Q: What does r2SCAN give for MoMn4Al [F-43m]?
A: The Mo 4d PDOS at E_F (states/eV/Mo atom) is 0.62, the Mn 3d PDOS at E_F (states/eV/Mn atom) is 0.61 and the Al 3p PDOS at E_F (states/eV/Al atom) is 0.18.

Task: estimate the r2SCAN+rVV10 result for CdSnSbAs [Cc].
Answer: Cd 4d PDOS at E_F (states/eV/Cd atom) 0.00, Sn 5s PDOS at E_F (states/eV/Sn atom) 0.00, Sn 5p PDOS at E_F (states/eV/Sn atom) 0.00, Sb 5s PDOS at E_F (states/eV/Sb atom) 0.00, Sb 5p PDOS at E_F (states/eV/Sb atom) 0.005 and As 4s PDOS at E_F (states/eV/As atom) 0.00

Task: estimate the r2SCAN result for Mg2Ir5SnB2 [P4/mbm].
Answer: Ir 5d PDOS at E_F (states/eV/Ir atom) 0.15, Sn 5s PDOS at E_F (states/eV/Sn atom) 0.005, Sn 5p PDOS at E_F (states/eV/Sn atom) 0.073 and B 2p PDOS at E_F (states/eV/B atom) 0.069

Task: estimate the r2SCAN result for BaPdO2 [P4/mmm].
Answer: Ba 5d PDOS at E_F (states/eV/Ba atom) 0.029, Pd 4d PDOS at E_F (states/eV/Pd atom) 0.69 and O 2p PDOS at E_F (states/eV/O atom) 0.37

Task: estimate the r2SCAN+rVV10 result for Ba2RhCu [P63/mmc].
Answer: Ba 5d PDOS at E_F (states/eV/Ba atom) 0.24, Rh 4d PDOS at E_F (states/eV/Rh atom) 0.30 and Cu 3d PDOS at E_F (states/eV/Cu atom) 0.13

Task: estimate the r2SCAN result for Sc3CoIr2 [P-3m1].
Answer: Sc 3d PDOS at E_F (states/eV/Sc atom) 0.20, Co 3d PDOS at E_F (states/eV/Co atom) 0.15 and Ir 5d PDOS at E_F (states/eV/Ir atom) 0.12

Q: What does r2SCAN give for Ti3Ir [Fm-3m]?
A: The Ti 3d PDOS at E_F (states/eV/Ti atom) is 0.56 and the Ir 5d PDOS at E_F (states/eV/Ir atom) is 0.11.

Task: estimate the r2SCAN+rVV10 result for Th7Te12 [P-6].
Answer: Th 6d PDOS at E_F (states/eV/Th atom) 0.37, Th 5f PDOS at E_F (states/eV/Th atom) 0.24, Te 5s PDOS at E_F (states/eV/Te atom) 0.007 and Te 5p PDOS at E_F (states/eV/Te atom) 0.033

Q: What does r2SCAN give for V2W7 [P-3m1]?
A: The V 3d PDOS at E_F (states/eV/V atom) is 0.49 and the W 5d PDOS at E_F (states/eV/W atom) is 0.25.

Task: estimate the r2SCAN result for NiPd3Se6 [R3].
Answer: Ni 3d PDOS at E_F (states/eV/Ni atom) 0.58, Pd 4d PDOS at E_F (states/eV/Pd atom) 0.37 and Se 4p PDOS at E_F (states/eV/Se atom) 0.41

Task: estimate the r2SCAN result for Sc3Pd4In [R-3m].
Answer: Sc 3d PDOS at E_F (states/eV/Sc atom) 0.59, Pd 4d PDOS at E_F (states/eV/Pd atom) 0.19, In 5s PDOS at E_F (states/eV/In atom) 0.067 and In 5p PDOS at E_F (states/eV/In atom) 0.52

Q: What does r2SCAN give for Zn6Ga5 [C2/m]?
A: The Zn 3d PDOS at E_F (states/eV/Zn atom) is 0.010, the Ga 4s PDOS at E_F (states/eV/Ga atom) is 0.097 and the Ga 4p PDOS at E_F (states/eV/Ga atom) is 0.30.

Task: estimate the r2SCAN result for Fe6Ge2C [P4/mmm].
Answer: Fe 3d PDOS at E_F (states/eV/Fe atom) 0.56, Ge 4s PDOS at E_F (states/eV/Ge atom) 0.040, Ge 4p PDOS at E_F (states/eV/Ge atom) 0.18 and C 2p PDOS at E_F (states/eV/C atom) 0.10

Task: estimate the r2SCAN+rVV10 result for La3SbI3 [I4132].
Answer: La 5d PDOS at E_F (states/eV/La atom) 1.01, La 4f PDOS at E_F (states/eV/La atom) 0.20, Sb 5s PDOS at E_F (states/eV/Sb atom) 0.001, Sb 5p PDOS at E_F (states/eV/Sb atom) 0.065 and I 5p PDOS at E_F (states/eV/I atom) 0.048

Q: What does r2SCAN give for Zr3ZnS [Cmcm]?
A: The Zr 4d PDOS at E_F (states/eV/Zr atom) is 1.20, the Zn 3d PDOS at E_F (states/eV/Zn atom) is 0.036 and the S 3p PDOS at E_F (states/eV/S atom) is 0.053.

Q: What does r2SCAN give for Mg4Pt2GaAl [P-6m2]?
A: The Pt 5d PDOS at E_F (states/eV/Pt atom) is 0.13, the Ga 4s PDOS at E_F (states/eV/Ga atom) is 0.049, the Ga 4p PDOS at E_F (states/eV/Ga atom) is 0.53 and the Al 3p PDOS at E_F (states/eV/Al atom) is 0.55.

Q: What does r2SCAN give for La3Au3Zn [C2/m]?
A: The La 5d PDOS at E_F (states/eV/La atom) is 1.22, the La 4f PDOS at E_F (states/eV/La atom) is 0.14, the Au 5d PDOS at E_F (states/eV/Au atom) is 0.057 and the Zn 3d PDOS at E_F (states/eV/Zn atom) is 0.007.

Task: estimate the r2SCAN result for Ac3Os2O10 [C2/m].
Answer: Ac 6d PDOS at E_F (states/eV/Ac atom) 0.060, Ac 5f PDOS at E_F (states/eV/Ac atom) 0.021, Os 5d PDOS at E_F (states/eV/Os atom) 1.00 and O 2p PDOS at E_F (states/eV/O atom) 0.18

Q: What does r2SCAN give for NiRh2Zn [I-4m2]?
A: The Ni 3d PDOS at E_F (states/eV/Ni atom) is 0.95, the Rh 4d PDOS at E_F (states/eV/Rh atom) is 1.11 and the Zn 3d PDOS at E_F (states/eV/Zn atom) is 0.015.

Q: What does r2SCAN give for Ni5GaSi [P4/mmm]?
A: The Ni 3d PDOS at E_F (states/eV/Ni atom) is 0.82, the Ga 4s PDOS at E_F (states/eV/Ga atom) is 0.095, the Ga 4p PDOS at E_F (states/eV/Ga atom) is 0.12 and the Si 3p PDOS at E_F (states/eV/Si atom) is 0.29.

Task: estimate the r2SCAN result for Ti3Ga [Pmmn].
Answer: Ti 3d PDOS at E_F (states/eV/Ti atom) 0.79, Ga 4s PDOS at E_F (states/eV/Ga atom) 0.007 and Ga 4p PDOS at E_F (states/eV/Ga atom) 0.15

Q: What does r2SCAN give for CaRhPd2B [P4/mmm]?
A: The Ca 3d PDOS at E_F (states/eV/Ca atom) is 0.031, the Rh 4d PDOS at E_F (states/eV/Rh atom) is 0.089, the Pd 4d PDOS at E_F (states/eV/Pd atom) is 0.10 and the B 2p PDOS at E_F (states/eV/B atom) is 0.15.

Task: estimate the r2SCAN result for Rh3In2Se2 [R-3m].
Answer: Rh 4d PDOS at E_F (states/eV/Rh atom) 0.59, In 5s PDOS at E_F (states/eV/In atom) 0.16, In 5p PDOS at E_F (states/eV/In atom) 0.31 and Se 4p PDOS at E_F (states/eV/Se atom) 0.23

Task: estimate the r2SCAN+rVV10 result for AgBi2TeS3 [R-3m].
Answer: Ag 4d PDOS at E_F (states/eV/Ag atom) 0.18, Bi 6s PDOS at E_F (states/eV/Bi atom) 0.13, Bi 6p PDOS at E_F (states/eV/Bi atom) 0.021, Te 5s PDOS at E_F (states/eV/Te atom) 0.004, Te 5p PDOS at E_F (states/eV/Te atom) 0.95 and S 3p PDOS at E_F (states/eV/S atom) 0.33

Q: What does r2SCAN give for Mg4Rh3Ag [R-3m]?
A: The Rh 4d PDOS at E_F (states/eV/Rh atom) is 0.58 and the Ag 4d PDOS at E_F (states/eV/Ag atom) is 0.043.

Q: What does r2SCAN give for Pd9AuZn2 [P4/mmm]?
A: The Pd 4d PDOS at E_F (states/eV/Pd atom) is 1.07, the Au 5d PDOS at E_F (states/eV/Au atom) is 0.14 and the Zn 3d PDOS at E_F (states/eV/Zn atom) is 0.008.

Q: What does r2SCAN+rVV10 give for Na3CeSn2Se6 [C2/m]?
A: The Ce 5d PDOS at E_F (states/eV/Ce atom) is 0.28, the Ce 4f PDOS at E_F (states/eV/Ce atom) is 1.64, the Sn 5s PDOS at E_F (states/eV/Sn atom) is 0.59, the Sn 5p PDOS at E_F (states/eV/Sn atom) is 0.024 and the Se 4p PDOS at E_F (states/eV/Se atom) is 0.34.

Q: What does r2SCAN give for Ti6GeN [R-3m]?
A: The Ti 3d PDOS at E_F (states/eV/Ti atom) is 0.55, the Ge 4s PDOS at E_F (states/eV/Ge atom) is 0.004, the Ge 4p PDOS at E_F (states/eV/Ge atom) is 0.049 and the N 2p PDOS at E_F (states/eV/N atom) is 0.030.

Q: What does r2SCAN give for SrLa2In6 [P6/mmm]?
A: The Sr 4d PDOS at E_F (states/eV/Sr atom) is 0.59, the La 5d PDOS at E_F (states/eV/La atom) is 0.87, the La 4f PDOS at E_F (states/eV/La atom) is 0.11, the In 5s PDOS at E_F (states/eV/In atom) is 0.041 and the In 5p PDOS at E_F (states/eV/In atom) is 0.30.

Task: estimate the r2SCAN+rVV10 result for TlNiS [P21/c].
Answer: Tl 6s PDOS at E_F (states/eV/Tl atom) 0.004, Tl 6p PDOS at E_F (states/eV/Tl atom) 0.013, Ni 3d PDOS at E_F (states/eV/Ni atom) 0.078 and S 3p PDOS at E_F (states/eV/S atom) 0.047

Task: estimate the r2SCAN result for Mg4Ga5Al2 [P2/m].
Answer: Ga 4s PDOS at E_F (states/eV/Ga atom) 0.097, Ga 4p PDOS at E_F (states/eV/Ga atom) 0.41 and Al 3p PDOS at E_F (states/eV/Al atom) 0.42

Task: estimate the r2SCAN result for TiCuP [Pnma].
Answer: Ti 3d PDOS at E_F (states/eV/Ti atom) 0.51, Cu 3d PDOS at E_F (states/eV/Cu atom) 0.050 and P 3p PDOS at E_F (states/eV/P atom) 0.058